Calculated properties

hexagonal Re$_3$FeB$_4$ (P$\bar{6}$m2) by r²SCAN → unit cell volume (Z = 1) 82.08 Å³, volume per atom 10.26 Å³
cubic ScNi$_4$Ir (F$\bar{4}$3m) by r²SCAN → unit cell volume (Z = 4) 298.3 Å³
hexagonal SnSiC$_2$ (P6$_3$mc) by MACE-MPA-0+D3(BJ) (machine-learned potential) → unit cell volume 106.0 Å³, number of formula units Z 2, volume per atom 13.24 Å³
CoTcAs2O6 (C2/c) by r2SCAN+U → unit cell volume 529.6 Å³, number of atoms in the cell 40, volume per atom 13.24 Å³